Calculated properties

AgZn3 [P63/mmc] | r2SCAN meta-GGA | volume of the conventional unit cell: 118.2 Å³ | number of atoms in the cell: 8 | volume per atom: 14.78 Å³
GaPSe3Te [P1] | r2SCAN meta-GGA | unit cell volume (6 atoms): 172.8 Å³
Ti6Ru2ZnCd3 [I4mm] | r2SCAN meta-GGA | unit cell volume: 398.2 Å³ | number of formula units Z: 2 | volume per atom: 16.59 Å³
NiAg7 [Fmmm] | PET-OMat-S (machine-learned potential) | cell volume V (Z = 4): 540.6 Å³
NbW2 [P-3m1] | revPBE | unit cell volume (Z = 1): 52.49 Å³
Ca4LiSb3O [I4/mcm] | r²SCAN+rVV10 | cell volume V: 907.9 Å³ | number of formula units Z: 4
BiTi2Sc2Sb [I4mm] | r2SCAN meta-GGA | volume of the unit cell: 258.2 Å³ | number of formula units Z: 2
Ga2AgNaTe4 [I-4] | r2SCAN meta-GGA | unit cell volume: 518.7 Å³ | number of formula units Z: 2
CuZnMnO4 [Imma] | r²SCAN+U | conventional cell volume (Z = 4): 287.8 Å³ | volume per atom: 10.28 Å³
CuLi4SeO6 [C2/m] | r2SCAN meta-GGA | conventional cell volume (24 atoms): 206.4 Å³ | volume per atom: 8.600 Å³
B4P2AsSb [P3m1] | WC | unit cell volume: 110.9 Å³ | number of atoms in the cell: 8
ScAcO3 [Pnma] | r2SCAN meta-GGA | unit cell volume (20 atoms): 278.2 Å³ | volume per atom: 13.91 Å³
LiCrS2 [P-3m1] | PET-OMat-S (machine-learned potential) (remark: not the ground state) | unit cell volume: 63.41 Å³ | number of atoms in the cell: 4
AgRhScDy [F-43m] | DFT (PBEsol) | cell volume V: 308.5 Å³ | number of atoms in the cell: 16
ZrHfCSi [P4/mmm] | SevenNet-0 (machine-learned potential) | conventional cell volume (4 atoms): 66.63 Å³
AgPtZr4 [P4/mmm] | SOGGA | cell volume V: 119.5 Å³ | number of formula units Z: 1
CoVSi [F-43m] | MS2 | conventional cell volume: 156.3 Å³ | number of formula units Z: 4
Sn2CsBr5 [I4/mcm] | r2SCAN meta-GGA | volume of the conventional unit cell: 1148 Å³ | number of atoms in the cell: 32
Rh2SrGeAs [Fmm2] | PET-OMAD-S (machine-learned potential) | volume of the conventional unit cell: 369.9 Å³ | number of atoms in the cell: 20
Nb2Ta3TiC3 [P3m1] | r2SCAN meta-GGA | cell volume V (Z = 1): 124.0 Å³ | volume per atom: 13.78 Å³
GeSb2Te4 [R3m] | DFT-LDA | conventional cell volume (hexagonal axes): 625.5 Å³ | number of formula units Z: 3
Pb4AgAuNi2 [P2/m] | DFT-LDA | conventional cell volume: 164.3 Å³ | number of atoms in the cell: 8
In2B3Sb5 [R3m] | PET-OMAD-S (machine-learned potential) | cell volume V (hexagonal axes, Z = 3): 689.9 Å³ | volume per atom: 23.00 Å³
ZrSiSe (zirconium silicon selenide) [P4/nmm] | PET-OMAD-S (machine-learned potential) | unit cell volume (6 atoms): 107.7 Å³
TaScP2 [P-3m1] | PET-MAD-S 1.6 (machine-learned potential) | unit cell volume (8 atoms): 140.0 Å³
Ga2PSb [R-3m] | PET-OMat-S (machine-learned potential) | cell volume (hexagonal axes, 12 atoms): 248.3 Å³
TaNa2H5 [R-3m] | r2SCAN meta-GGA | unit cell volume (hexagonal axes): 238.1 Å³ | number of formula units Z: 3
TaGaAs [I4/mmm] | r2SCAN meta-GGA | cell volume V (12 atoms): 201.7 Å³
TiIn2MgS6 [R3] | PET-OMat-S (machine-learned potential) | volume of the unit cell (hexagonal axes): 635.0 Å³ | number of formula units Z: 3
MnSe2O5 [C2/c] | DFT (PBEsol) | volume of the unit cell: 442.1 Å³ | number of atoms in the cell: 32 | volume per atom: 13.82 Å³
Ag2Pd [P-3m1] | revTPSS | cell volume: 47.43 Å³ | number of formula units Z: 1
GaNb [Cmmm] | PET-MAD-S 1.6 (machine-learned potential) (remark: doubtful: it relaxed to a cell whose proportions differ from the given one's by over 8%) | cell volume V: 66.06 Å³ | number of atoms in the cell: 4 | volume per atom: 16.51 Å³